Compound; Symmetry; Case; Theory; Remark; Result
C2/m TaTe2(20-1)/Pmn21 Cu2MgSiS4(010) Schottky contact; -; -; r²SCAN+rVV10 with HSE06 band edges; this method failed a lab check: a barrier's change between two metals on one substrate; "Schottky barrier height for electrons 2.33 eV; Schottky barrier height for holes 0.78 eV"
rhombohedral Zn3MoO6; R3, #146; -; r²SCAN; -; net magnetization 0.0 μB per atom
monoclinic Ni2Rh2Zn; C2/m, #12; -; r²SCAN; -; "shear modulus G 83.2 GPa; Young's modulus 220 GPa; Poisson ratio (ν) 0.32; density ρ 10.4 g/cc; modulus of hydrostatic compression 206 GPa; universal anisotropy 1.0"
trigonal Li3ScNi2; P3, #143; -; r²SCAN; -; ΔH_f -0.2 eV atom⁻¹
trigonal AcNpTiO6; P312, #149; -; r²SCAN+U; -; net magnetization 0.2 μB per atom
monoclinic Mn2Ga2AlIn; Cm, #8; -; HSE; -; calculated E_g 0.0 eV
rhombohedral In5AlAs6; R3, #146; -; SevenNet-0 (machine-learned potential); -; ΔH_f -0.3 eV atom⁻¹
monoclinic Ca2Ir2In3Ge; Cm, #8; -; r²SCAN; -; "shear modulus G 34.0 GPa; Young's modulus 89.0 GPa; Poisson ratio (ν) 0.31; density ρ 8.55 g/cc; modulus of hydrostatic compression 74.2 GPa; universal anisotropy 1.1"
triclinic Mn3Ti3Sb2O16; P1, #1; -; r²SCAN+U; -; "Curie transition temperature 28 K; mean-field ordering temperature 73 K; Curie-Weiss temperature θ_CW 57 K; energy span of the magnon dispersion 21 meV; magnon stiffness 18 meV Å²; exchange stiffness 0.29 pJ/m"
BiMnS2Br; C2/m; at 300 K; r²SCAN; -; "median phonon group velocity (heat-carrying modes, κ_max direction) 1.3 km s⁻¹; median τ_ph (heat carriers, highest-κ direction) 5.3 ps"
ScOCl; Pmmn; interstitial Sc; DD-RSH-CAM; further charges may be stable; "transition level ε(+3/+2) measured from the VBM 4.14 eV; transition level ε(+3/+2) measured down from the CBM 3.70 eV; transition level ε(+2/+1) measured from the VBM 5.89 eV; transition level ε(+2/+1) measured down from the CBM 1.96 eV; transition level ε(+1/0) measured from the VBM 6.81 eV; transition level ε(+1/0) measured down from the CBM 1.03 eV"
spinel MgCo2O4; -; -; r²SCAN; -; "density ρ 5.19 g/cc; E_compound − E_competing phases -32 meV/atom; cohesive energy of the solid 5.06 eV atom⁻¹"